First-principles data

Compound & Symmetry & System & Functional & Result \\
\hline
Cs2ThBr6 & Fm-3m & - & r2SCAN+rVV10 & principal component of the electric field gradient at the cesium site 0.00 ×10²¹ V/m²; principal component of the electric field gradient at the thorium site 0.00 ×10²¹ V/m²; principal component of the electric field gradient at the bromine site 2.13 ×10²¹ V/m²; ηQ(Br) 0.00; Br NQCC (absolute value) 15.9 MHz; highest-frequency Br NQR line 7.96 MHz \\
hexagonal V3Ba5O13 & P6_3/m, hexagonal & - & DFT (r2SCAN) & magnetic moment per atom 0.0 μB/atom \\
monoclinic NiV2O6·4H2O (0 0 1) surface & C2/c, monoclinic & H-terminated, with O (out of VO2H2), O, VOH2 (out of VO2H2) and 2 O beneath & r2SCAN+U & magnetic moment within the atomic spheres of the uppermost Ni atoms 1.68 Bohr magnetons \\
cubic FeSeS & P2_13, cubic & neutral selenium-on-sulfur antisite (Se_S), calculated in a cell of 24 atoms & DFT (r2SCAN) & average outward breathing displacement of the defect's nearest neighbours 0.051 Å; max. displacement of host atoms 0.059 Å \\
hexagonal Ti2ZrB6 & P6/mmm, hexagonal & - & DFT (r2SCAN) & CIELAB lightness 79; CIE 1976 a* coordinate 0.00; b* value 5; chroma in the CIE L*a*b* colour space 5 \\
rhombohedral Pb3LiNa3O8 & R-3m, rhombohedral & - & DFT (r2SCAN) & distance between the nearest lead and oxygen atoms 2.17 Å; distance between the nearest lithium and oxygen atoms 2.20 Å; distance between the nearest sodium and oxygen atoms 2.38 Å \\
SrRu2Al2B & P4/mmm & - & DFT (r2SCAN) & principal component of the electric field gradient at the boron site 1.84 ×10²¹ V/m²; ηQ(B) 0.00; B NQCC (absolute value) 1.81 MHz; highest-frequency B NQR line 0.904 MHz \\
Sn5Te6 & R-3m & - & PBEsol + spin-orbit coupling & ΔSC 0.071 meV; London penetration depth λL 82 nm; coherence length 970 nm; electronic heat capacity coefficient renormalised by electron-phonon coupling 16 mJ/(K² mol of formula units); N_↑(EF) + N_↓(EF) 0.42 per eV per atom; plasma frequency 2.9 eV \\
monoclinic Ba2CuAs2O8 & C2/m, monoclinic & - & r2SCAN+U & shear modulus μ 22 GPa; Young's modulus of elasticity 58 GPa \\
orthorhombic AgCd2GaS4(100) covered by cubic HoRh(110), fit 2 & - & - & r2SCAN+rVV10 & minimum atom–atom distance between film and substrate 2.36 Å; interface dipole -0.565 eV \\
LaFe12B6 & R-3m & - & DFT (r2SCAN) & fractional change in magnetic moment per fractional change in volume 1.13; B 160 GPa \\
delafossite copper indium oxide (01-15) surface & R-3m, rhombohedral & terminated by a half layer of Cu, with InO2 beneath & DFT (r2SCAN) & direction-averaged surface stress (tensile positive) 1.2 N/m \\